Si₀.₄₃₇₅Ge₀.₄₆₈₇₅Sn₀.₀₉₃₇₅/Ge on Ge(001) | HSE06 + spin-orbit coupling | hole barrier from the first layer into the second -0.243 eV | theoretical first layer's gap 0.820 eV | theoretical second layer's gap 0.716 eV